{"formula": "Cs2Na2HfS4", "sg": "#21", "xc": "PBEsol", "volume of the unit cell (Z = 2) [Å³]": 595.2}